DFT results

With DFT-PBEsol, we obtain for BeCd3Se2Te2 (#35) a lowest Γ-point phonon frequency excluding acoustic modes (imaginary reported as negative) of 35.53 1/cm.

With DFT (r2SCAN), we obtain for a Sn–C defect pair (SnSi–CSi) in alpha-quartz SiO2 (#154) (remark: the host may rearrange around C_Si–Sn_Si(-1); the host may rearrange around C_Si–Sn_Si(-2)) a trap level Et − Ev (1-/2-) of 4.91 eV.

With hybrid DFT (HSE06), we obtain for a (110)-oriented surface of TmVO4 (#141) (outermost layer 2 O, subsurface TmV, from the bulk band edges) (remark: 4f levels left out) a surface electron affinity χ of 4.56 eV.

Calculations on Na2LaAtO6 (#148) with DFT (r2SCAN) yield a number of electrons in occupied 5d states per La atom of 1.2, a DOS-weighted average of E − E_VBM over occupied La 5d states of -2.33 eV, a number of electrons in occupied 4f states per La atom of 0.2, a DOS-weighted average of E − E_VBM over occupied La 4f states of -1.24 eV, a number of electrons in occupied 6p states per At atom of 1.5 and a DOS-weighted average of E − E_VBM over occupied At 6p states of -4.92 eV.

With r2SCAN with HSE06 band edges, we obtain for a substitutional N impurity at the O site (NO) in rhombohedral perovskite BiAlO3 a number of unpaired electrons in the +1 charge state of 0.00, a number of unpaired electrons in the 0 charge state of 1 and a number of unpaired electrons in the -1 charge state of 0.00.

Calculations on LaY5Al3 (#189) with DFT (r2SCAN) yield a number of electrons in occupied 5d states per La atom of 2.5, a DOS-weighted average of E − EF over occupied La 5d states of -1.34 eV, a number of electrons in occupied 4f states per La atom of 0.1, a DOS-weighted average of E − EF over occupied La 4f states of -0.81 eV, a number of electrons in occupied 4d states per Y atom of 2.0 and a DOS-weighted average of E − EF over occupied Y 4d states of -1.37 eV.

Calculations on Ba3GaO (#62) with r2SCAN+rVV10 yield a ħω_p of 2.53 eV, a Fermi-surface rms average of vF of 2.94 ×10⁵ m/s, a figure of merit ρ0λ of 24.4 ×10⁻¹⁶ Ω m², a lowest Drude plasma frequency of 2.42 eV, a maximum Drude plasma frequency of 2.60 eV and a product of bulk resistivity and mean free path (ρ0λ) along the optimal axis of 23.6 ×10⁻¹⁶ Ω m².

With r2SCAN+rVV10 with HSE06 band edges, we obtain for Fm-3m Rb2O(111) contacted by Pm-3m LuMg(110) (remark: this method failed a lab check: a barrier's change between two metals on one substrate) an Ec − EF at the interface of 2.03 eV and an EF − Ev at the interface of 0.72 eV.